tetragonal Y3Ir2Ag (P4/mmm, tetragonal) | r2SCAN meta-GGA | volume-normalised absorption cross-section of a small spherical particle in water over 400–700 nm: 25 μm²/μm³ | volume-normalised absorption cross-section of a small spherical particle in water over 700–1350 nm: 5.5 μm²/μm³
monoclinic Li6Tl3In (P2_1/m, monoclinic) | r2SCAN meta-GGA | volume-normalised absorption cross-section of a small spherical particle in water over 400–700 nm: 9.8 μm²/μm³ | volume-normalised absorption cross-section of a small spherical particle in water over 700–1350 nm: 2.6 μm²/μm³
rhombohedral Zr4C2Bi (R-3m, rhombohedral) | r2SCAN meta-GGA | volume-normalised absorption cross-section of a small spherical particle in water over 400–700 nm: 18 μm²/μm³ | volume-normalised absorption cross-section of a small spherical particle in water over 700–1350 nm: 5.6 μm²/μm³
NbCo4Zn (F-43m) | r2SCAN meta-GGA | volume-normalised absorption cross-section of a small spherical particle in water over 400–700 nm: 11 μm²/μm³ | volume-normalised absorption cross-section of a small spherical particle in water over 700–1350 nm: 3.9 μm²/μm³
monoclinic Mg2In6Ga (C2/m, monoclinic) | r2SCAN meta-GGA | volume-normalised absorption cross-section of a small spherical particle in water over 400–700 nm: 3.4 μm²/μm³ | volume-normalised absorption cross-section of a small spherical particle in water over 700–1350 nm: 0.95 μm²/μm³
tetragonal MgTiTa (P4/nmm, tetragonal) | r2SCAN meta-GGA | volume-normalised absorption cross-section of a small spherical particle in water over 400–700 nm: 15 μm²/μm³ | volume-normalised absorption cross-section of a small spherical particle in water over 700–1350 nm: 3.6 μm²/μm³
FeNi2AuN (P4/mmm) | r2SCAN meta-GGA | volume-normalised absorption cross-section of a small spherical particle in water over 400–700 nm: 16 μm²/μm³ | volume-normalised absorption cross-section of a small spherical particle in water over 700–1350 nm: 5.4 μm²/μm³
tetragonal TaNbNiRh (P4mm, tetragonal) | r2SCAN meta-GGA | volume-normalised absorption cross-section of a small spherical particle in water over 400–700 nm: 10 μm²/μm³ | volume-normalised absorption cross-section of a small spherical particle in water over 700–1350 nm: 3.9 μm²/μm³